{"formula": "tetragonal Ca2SrSn2O7", "sg": "#139", "xc": "DFT-r2SCAN", "unit-cell volume [Å³]": 325.7, "number of atoms in the cell": 24, "volume per atom [Å³]": 13.57}
{"formula": "hexagonal TiTaAl", "sg": "#194", "xc": "DFT-r2SCAN", "conventional cell volume [Å³]": 99.32, "number of atoms in the cell": 6, "volume per atom [Å³]": 16.55}
{"formula": "orthorhombic TiRuNi3Co3", "sg": "#38", "xc": "DFT-PBEsol", "volume of the unit cell [Å³]": 182.6, "number of atoms in the cell": 16}
{"formula": "orthorhombic YTaOsPtSb2", "sg": "#31", "xc": "DFT-r2SCAN", "conventional cell volume [Å³]": 260.3, "number of atoms in the cell": 12}
{"formula": "rhombohedral In3Al4AsSb6", "sg": "#160", "xc": "PET-OMAD-S (machine-learned potential)", "conventional cell volume (hexagonal axes, Z = 3) [Å³]": 1281, "volume per atom [Å³]": 30.49}
{"formula": "tetragonal Ta5Mo2", "sg": "#139", "xc": "DFT-PBEsol", "conventional cell volume [Å³]": 236.2, "number of atoms in the cell": 14}
{"formula": "tetragonal Ru2RhAl", "sg": "#123", "xc": "PET-OMat-S (machine-learned potential)", "unit cell volume (Z = 1) [Å³]": 55.88}
{"formula": "tetragonal AgGaS2", "xc": "PET-MAD-S 1.6+D3(BJ) (machine-learned potential)", "unit cell volume (16 atoms) [Å³]": 338.5}
{"formula": "rhombohedral Ba2PtCu", "sg": "#160", "xc": "HISS", "unit-cell volume (hexagonal axes) [Å³]": 456.9, "number of atoms in the cell": 12}
{"formula": "rhombohedral Ca2AuO2Cl", "sg": "#166", "xc": "DFT-r2SCAN", "volume of the conventional unit cell (hexagonal axes, Z = 3) [Å³]": 342.3}
{"formula": "monoclinic Tl2BiP2S7", "sg": "#15", "xc": "rev-vdW-DF2", "unit cell volume [Å³]": 2460, "number of formula units Z": 8}
{"formula": "trigonal Ga5AlN2P4", "sg": "#156", "xc": "PET-OMat-S+D3(BJ) (machine-learned potential)", "cell volume (12 atoms) [Å³]": 206.3}